First-principles data

1. F-43m GaAs(110) on R-3m KYS2(10-14): r2SCAN+rVV10 work per unit area to separate the interface into two free surfaces 0.530 J/m2, shortest nearest-neighbor distance across the interface 2.43 Å, potential step due to the interface dipole 1.38 eV
2. Cs3NpS8U3 in R-3m: r2SCAN+rVV10 DOS(EF) 0.25 per eV per atom
3. O8P2W in P-3m1: r2SCAN+rVV10 me* in the ab plane 0.55 m_0, me* along c 4.8 m_0
4. C16H13N3O5S in P-1: DFT-HSE06 theoretical lowest direct bandgap 3.20 eV, theoretical Eg (with SOC) 3.20 eV
5. MgSiSbP in I212121: DFT-r2SCAN formation energy from the elements -0.27 eV atom⁻¹
6. ordered Rb0.5K0.5HgF3 in Pmc21: DFT-HSE06 theoretical lowest direct bandgap 2.75 eV
7. Cl6MnNa2 in R-3: r2SCAN+U+rVV10 ⟨q_Bader⟩(Na) 0.89 e, ⟨q_Bader⟩(Mn) 1.66 e, ⟨q_Bader⟩(Cl) -0.57 e
8. L12 TiPt3 in Pm-3m, Co substituting for Pt, 1 in 24: vdW-DF-cx (remark: doubtful: it includes the strain energy of another functional's geometry) energy of substitution 0.44 eV
9. ordered BaSe0.75S0.25 in Cmmm: DFT-HSE06 theoretical band gap 2.85 eV
10. ZrSe3 in Cmcm, (010) surface, ending in 2 Se over Zr, from the bulk band edges: DFT-HSE06 surface IP 5.77 eV
11. AuMg3Pd2Y3 in P-62m: DFT-r2SCAN DOS(EF) 0.81 per eV per atom
12. As2Be2CdGe5Te2 in P-4m2: r2SCAN+rVV10 ρ 5.35 g/cm^3, E_compound − E_competing phases 46 meV per atom, E_coh 3.58 eV atom⁻¹